{"formula": "TiIrGe", "sg": "P-6m2", "xc": "PBEsol+DMFT", "largest lasting moment of a d shell in the paramagnet [μB]": 0.206, "largest instantaneous moment of a d shell [μB]": 1.617, "mass enhancement of the quasiparticles": 1.165}
{"formula": "AgLi2PS4", "sg": "I-42m", "case": "+4.5% shear strain between [100] and [001]", "xc": "DFT-HSE06", "computed band gap [eV]": 3.3}
{"formula": "4H-SiC", "sg": "P63mc", "case": "B on Si's site next to P on C's site", "xc": "DFT-r2SCAN", "remark": "B_Si–P_C(+1) can rearrange into a lower defect; B_Si–P_C(0) can rearrange into a lower defect; at or just beyond a band edge in HSE06", "transition level above valence band (+1/0) [eV]": -0.17}
{"formula": "MgPtAg2", "sg": "P4/mmm", "xc": "DFT-r2SCAN", "states at Fermi level with spin-orbit coupling [per eV per atom]": 0.24}
{"formula": "WMoS4", "sg": "Amm2", "case": "Mo_i center", "xc": "DFT-HSE06", "transition level above valence band (+1/0) [eV]": 1.15, "transition level below conduction band (+1/0) [eV]": 0.39, "transition level above valence band (0/-1) [eV]": 1.44, "transition level below conduction band (0/-1) [eV]": 0.09}
{"formula": "PbNiBiF", "sg": "P4/nmm", "xc": "DFT-PBEsol", "lattice constant a [Å]": 3.900, "lattice constant c [Å]": 10.50, "density [g/cm³]": 10.27, "mean distance to the nearest neighbour [Å]": 2.556, "shortest distance from Pb to its first shell of neighbours [Å]": 2.519, "longest distance from Pb to its first shell of neighbours [Å]": 2.519}
{"formula": "Li2Fe12P7", "sg": "P-6", "xc": "DFT-r2SCAN", "bulk modulus [GPa]": 130}
{"formula": "Ba2GeSiN4", "sg": "I-4", "xc": "MACE-MPA-0+D3(BJ) (machine-learned potential)", "lowest optical phonon at the zone centre (negative if imaginary) [cm⁻¹]": 95.38}
{"formula": "Zr8Al2C3N3", "sg": "P-3m1", "xc": "DFT-r2SCAN", "reflectance (450 nm) [%]": 48, "reflectance (550 nm) [%]": 58, "reflectance (633 nm) [%]": 57, "reflectance (650 nm) [%]": 57}
{"formula": "SrScAg2", "sg": "P4/mmm", "xc": "DFT-r2SCAN", "plasma frequency [eV]": 4.51, "rms Fermi velocity [×10⁵ m/s]": 4.52, "resistivity times mean free path [×10⁻¹⁶ Ω m²]": 11.6, "lowest plasma frequency [eV]": 3.96, "highest plasma frequency [eV]": 4.76, "resistivity times mean free path along best axis [×10⁻¹⁶ Ω m²]": 10.6}
{"formula": "Y2CuAl8", "sg": "P4/mmm", "xc": "DFT-r2SCAN", "mean Bader charge (Y) [e]": 1.26, "mean Bader charge (Cu) [e]": -2.45, "mean Bader charge (Al) [e]": -0.01}
{"formula": "β-Mn2V2O7", "sg": "C2/m", "xc": "r²SCAN+U", "magnetic moment [μB/atom]": 0.9}